Simulation summary

compound; space group; functional; result
trigonal Se1 Te3 Ti1 V1; P3m1, #156; r2SCAN+rVV10; cell volume V (Z = 1) 153.6 Å³
6R-PbI₂; -; r2SCAN+rVV10; "cell volume V (hexagonal axes) 383.4 Å³; number of atoms in the cell 9; volume per atom 42.60 Å³"
CsCl-type MgLu; -; PBEsol; cell volume V (2 atoms) 49.77 Å³
Cs4SnGeICl11; Cm; PET-OMAD-S (machine-learned potential); "cell volume V 1133 Å³; number of formula units Z 2"